{"compound": "indium disilicate", "space_group": "C2/m", "method": "r²SCAN", "mean interatomic distance between silicon and its 5 nearest neighbouring atoms [Å]": 1.861}